Simulation summary

LaYH6O6 in No. 174 / MS2 / unit cell volume (14 atoms) 130.1 Å³ / volume per atom 9.294 Å³
Fe2NiRhGe8 in No. 71 / SevenNet-l3i5 (machine-learned potential) / volume of the conventional unit cell (24 atoms) 429.3 Å³ / volume per atom 17.89 Å³
chalcopyrite copper gallium ditelluride / HSE06 / unit-cell volume (Z = 4) 442.4 Å³ / volume per atom 27.65 Å³
InGaSb2 in No. 156 / MACE-MPA-0+D3(BJ) (machine-learned potential) / volume of the unit cell 126.7 Å³ / number of formula units Z 1
Hf2ZrTaO8 in Pmm2 / MACE-MPA-0 (machine-learned potential) / unit cell volume 134.8 Å³ / number of formula units Z 1
Mg2HgCdS4 in No. 31 / r2SCAN / cell volume V (16 atoms) 385.0 Å³
half-Heusler VRuSb in No. 216 / r2SCAN / unit cell volume (Z = 4) 216.8 Å³ / volume per atom 18.07 Å³
CdI2-type hafnium(IV) selenide / rev-vdW-DF2 / volume of the unit cell 74.48 Å³ / number of formula units Z 1 / volume per atom 24.83 Å³